Calculated properties

W2Cu3Ga8 (space group I-43d) | r2SCAN | calculated band gap 0.00 eV
La2CuPtO6 (space group P21/c) | HSE06 | calculated band gap 2.19 eV
IrRh3 (space group P-6m2) | HSE06 | calculated band gap 0.00 eV
Ta2O3 (space group P4/m) | HSE06 | calculated band gap 0.00 eV
Mo2GaC (space group P-6m2) | HSE03 | calculated band gap 0.00 eV [measured: Mo2GaC (MAX phase): band gap 0 eV (a metal, no gap)]
ScAl3Mo4O12 (space group R-3) | r2SCAN+U | calculated band gap 3.80 eV
K2IrBr6 (space group C2/m) | HSE06 | calculated band gap 0.54 eV
Sn3GeSi10 (space group R3m) | HSE06 | calculated band gap 0.63 eV
CaY3Co8P8 (space group P4/mmm) | r2SCAN | calculated band gap 0.00 eV
Cs4GeSb2Cl12 (space group R-3m) | r2SCAN+rVV10 | calculated band gap 1.91 eV
CoThI (space group P-3m1) | HSE06 | calculated band gap 0.00 eV
K2InTe2 (space group Cmc21) | r2SCAN+rVV10 | calculated band gap 0.00 eV
half-Heusler YNiBi | HSE06 | calculated band gap 0.31 eV
Pt2AgGa (space group P4/mmm) | WC | calculated band gap 0.00 eV
Ni3VTe2Se2 (space group Cmm2) | HSE06 | calculated band gap 0.39 eV
Cd2MnS3 (space group Cm) | HSE06 | calculated band gap 2.59 eV
EuMnO3 (europium manganite) (space group Pnma) | HSE06 | calculated band gap 0.00 eV
B2 PdAl (space group Pm-3m), +2.4% biaxial strain in the (001) plane | HSE06 | calculated band gap 0.00 eV
Fe(SO4)F (space group C2/c) | HSE06 | calculated band gap 3.87 eV
Li3Mn2TaS6 (space group C2/m) | HSE06 | calculated band gap 1.29 eV
YVO4 (space group Cmcm) | RS-DDH | calculated band gap 5.64 eV [measured: YVO4 (I41/amd): band gap 3.5 eV]
Mg7In (space group P-6m2) | r2SCAN | calculated band gap 0.00 eV
CaPbMgCl6 (space group P-31c) | HSE06 | calculated band gap 5.22 eV
BaCaGe (space group Pnma) | HSE06 | calculated band gap 0.66 eV
Cu3N (space group Pm-3m), -1.5% uniaxial strain along [111] | OFR2 (remark: doubtful: the gap is so narrow that the bands may be crossed or inverted) | calculated band gap 0.05 eV [measured: unstrained Cu3N (Pm-3m): band gap 1.75 eV]
Ag2CdSnTe2Se2 (space group Fmm2) | HSEsol | calculated band gap 0.38 eV
LiPF6 (space group R-3) | HSE06 | calculated band gap 10.93 eV
Ba3CaIr2Ag2N2 (space group Fmmm) | HSE06 | calculated band gap 0.00 eV
Tl2HgBr4 (space group C2/m) | HSE06 | calculated band gap 2.77 eV
Hf2TiNi2Pd2As4 (space group Pm) | HSE06 | calculated band gap 0.00 eV
RbY5Se8 (space group C2/m) | HSE06 | calculated band gap 2.49 eV
SrCaCd2O4 (space group I4/mmm) | PBEsol | calculated band gap 0.00 eV